First-principles data

crystal; symmetry; functional; volume of the conventional unit cell [Å³]; number of formula units Z
RuPbO3S; Amm2; SevenNet-l3i5 (machine-learned potential); 185.2; 2